First-principles data

r2SCAN+rVV10 with HSE06 band edges run on K3Al2As3 (P2_1/m, No. 11), Pr_K, 2e (0.03, 0.25, 0.15) (remark: further charges may be stable) finished: number of unpaired non-4f electrons (q = +2) = 0.00, number of unpaired non-4f electrons (q = +1) = 1
r2SCAN+rVV10 with HSE06 band edges run on WOBr4 (I4), Tb on W's site (remark: further charges may be stable) finished: number of unpaired non-4f electrons (q = -1) = 0.00, number of unpaired non-4f electrons (q = -2) = 1, number of unpaired non-4f electrons (q = -3) = 0.00
r2SCAN with HSE06 band edges run on Ho2Si4CN6 (P2_1/c, No. 14), Sm_Ho, 4e (0.17, 0.07, 0.91) (remark: Its formation energy is below zero at every Fermi level, so either the crystal takes up this defect in bulk, or a competing phase that would limit it isn't listed) finished: number of unpaired non-4f electrons (q = +1) = 1, number of unpaired non-4f electrons (q = 0) = 0.00
r2SCAN with HSE06 band edges run on RbCu2VS4 (Ama2), Dy on Cu's site, site 4b at 0.25 0.4 0.25 (remark: further charges may be stable) finished: number of unpaired non-4f electrons (q = +2) = 0.00, number of unpaired non-4f electrons (q = +1) = 1
r2SCAN+rVV10 with HSE06 band edges run on SrMg2As2 (P-3m1, No. 164), Dy_Sr (remark: further charges may be stable) finished: number of unpaired non-4f electrons (q = +1) = 0.00, number of unpaired non-4f electrons (q = 0) = 1